r2SCAN gives Fe(Pt) in IrPtCuAl (#216) (1 in every 8 substituted) a ΔE_sub of 1.3 eV.
r²SCAN+U predicts that the O 1s core level of WO2 (#136) (remark: The crystal has few states at the Fermi level, so the lifted electron may raise that level in the supercell, and the energy with it. In r2SCAN such crystals' lines lay up to 0.8 eV above those with the electron taken out) has a XPS binding energy referenced to E_F of 530.34 eV.